Q: What does r²SCAN give for Ba2ZnSn (Fm-3m)?
A: The Bader partial charge averaged over Ba sites is 1.17 e, the Bader partial charge averaged over Zn sites is -0.59 e and the Bader partial charge averaged over Sn sites is -1.75 e.

Q: What does r²SCAN give for cesium rubidium cadmium germanide (CsRb3Cd2Ge2) (Pm, monoclinic)?
A: The Bader partial charge averaged over Cs sites is 0.65 e, the Bader partial charge averaged over Rb sites is 0.71 e, the Bader partial charge averaged over Cd sites is -0.24 e and the Bader partial charge averaged over Ge sites is -1.14 e.

Task: estimate the r²SCAN result for intermetallic Mg8CuGa2 (C2/m, monoclinic).
Answer: Bader partial charge averaged over Mg sites 1.36 e, Bader partial charge averaged over Cu sites -4.01 e and Bader partial charge averaged over Ga sites -3.44 e

Task: estimate the r²SCAN result for silver platinum oxide (AgPtO3) (R-3, rhombohedral).
Answer: Bader partial charge averaged over Ag sites 0.89 e, Bader partial charge averaged over Pt sites 1.72 e and Bader partial charge averaged over O sites -0.87 e